Calculated properties

| Compound | Space group | System | Method | Calculated band gap [eV] | experiment |
|---|---|---|---|---|---|
| intermetallic Sr5Mg2In | Pbam | - | r2SCAN meta-GGA | 0.00 | - |
| NaSbF6 | Fm-3m | - | HSE06 hybrid DFT | 7.71 | - |
| intermetallic LaPt2ZnGa | I-4m2 | - | r2SCAN meta-GGA | 0.00 | - |
| NiPd3 | Cmmm | on the lattice of PtPd3 | HSE06 hybrid DFT | 0.00 | - |
| AlSiTe3 | P-31m | - | HISS+SOC | 1.69 | - |
| Nb2Mn | I4/mmm | - | LDA (VWN) | 0.00 | - |
| CaEuNCl | R3m | - | HSE06 hybrid DFT | 1.36 | - |
| Fe2NiGa inverse Heusler alloy | - | - | r2SCAN-L | 0.00 | - |
| Mg2(OH)3Cl | Pnma | - | HSE06 hybrid DFT | 6.84 | - |
| hexagonal BN | - | +2.4% (0001) biaxial strain, out-of-plane dimension fixed | MN15 | 6.90 | unstrained BN (hexagonal, P63/mmc): band gap 5.97 eV (bulk) |
| Y3GaSe2 (yttrium gallium selenide) | Immm | (010)-oriented surface, 8.6-Å-thick slab | r2SCAN meta-GGA | 0.00 | - |
| Sc2O2Te | P-3m1 | - | TASK | 0.37 | - |